Computed values

wurtzite copper(I) chloride
functional: PET-OMat-S (machine-learned potential)
cell volume V: 78.83 Å³
number of atoms in the cell: 4

La4Ni3Ir (Pmm2)
functional: DFT-r2SCAN
cell volume V: 184.7 Å³
number of atoms in the cell: 8

In2MnHf2S6 (C2/m)
functional: MACE-MPA-0 (machine-learned potential)
cell volume V: 539.2 Å³
number of formula units Z: 2
volume per atom: 24.51 Å³

Nb₅SiC₆ (P31m)
functional: DFT-PBE
unit cell volume (Z = 1): 152.9 Å³

RbScS₂ (P6₃/mmc)
functional: DFT-HSE06
unit-cell volume (Z = 2): 194.5 Å³

MgLaCu2 (Fm-3m)
functional: PET-OMAD-S (machine-learned potential)
volume of the conventional unit cell: 318.0 Å³
number of atoms in the cell: 16
volume per atom: 19.88 Å³

NpRhGa₅ (P4/mmm)
functional: r2SCAN+rVV10
unit cell volume: 125.0 Å³
number of formula units Z: 1

ScTi₂Ga₄ (I4/mmm)
functional: DFT-r2SCAN
unit-cell volume: 234.2 Å³
number of formula units Z: 2